Q: What does PET-OMAD-S (machine-learned potential) give for rhombohedral LaSr4 (space group R-3m)?
A: The shear modulus (Hill average) is 16.76 GPa, the Young's modulus (Hill average) is 37.04 GPa, the elastic constant C11 is 40.81 GPa, the elastic constant C12 is 4.70 GPa, the elastic constant C13 is 1.77 GPa and the elastic constant C33 is 42.67 GPa.

Task: estimate the SCAN result for monoclinic Hf4S5Te3 (space group Pm) (-0.8% strain applied along the [100] axis).
Answer: density of states within about 0.4 eV of the Fermi level 0.123 states/eV per atom

Q: What does r²SCAN+rVV10 give for CuAlSe2(110) grown on ZnGeP2(110)?
A: The work of separation is 1.60 J/m², the shortest distance across is 2.20 Å and the interface dipole is -0.10 eV.

Q: What does r²SCAN+rVV10 give for orthorhombic PrC12Br2 (space group Imma)?
A: The density is 3.34 g/cm³, the energy above competing phases is 50 meV/atom and the states at Fermi level is 0.13 per eV per atom.

Task: estimate the r2SCAN meta-GGA result for the (011) orthorhombic Y3CTe surface (space group Cmcm).
Answer: surface energy 0.89 J/m2

Q: What does HSE06 hybrid DFT give for orthorhombic Au2TeSe (space group Cmc2_1) (remark: doubtful: it relaxed to a cell whose proportions differ from the given one's by over 8%)?
A: The volume is 26.0 Å³/atom.

Task: estimate the r2SCAN meta-GGA result for the (10-14) rhombohedral NaSrBr3 surface (space group R-3).
Answer: surface energy 0.20 J/m2

Task: estimate the r²SCAN with spin–orbit coupling result for tetragonal CaCu2O2 (space group I4_1/amd).
Answer: undoped Seebeck coefficient (900 K) -855 μV/K

Q: What does rev-vdW-DF2 give for rhombohedral La2PtSe (space group R-3m)?
A: The formation energy is -1.51 eV/atom.

Task: estimate the r2SCAN meta-GGA result for rhombohedral Li4Y3USe8 (space group R-3m).
Answer: electron density of states mass 0.91 m_e, effective density of conduction states at 300 K 2.2e+19 per cm³, distance to the next conduction band of its spin 0.00 eV, hole mass 20 m_e, hole density of states mass 11 m_e and effective density of valence states at 300 K 8.7e+20 per cm³

Q: What does r2SCAN meta-GGA give for monoclinic SnPb3S2Se2 (space group Cm) (remark: doubtful: the cells may differ in a second way, such as a distortion that only some of them made, so their differences needn't come from the stated change)?
A: The highest zone-centre vibration of the computed cell is 202.5 cm⁻¹.

Task: estimate the DFT (PBEsol) result for orthorhombic Sb4N6O (space group Pnnm).
Answer: lowest optical phonon at the zone centre (negative if imaginary) -48.96 cm⁻¹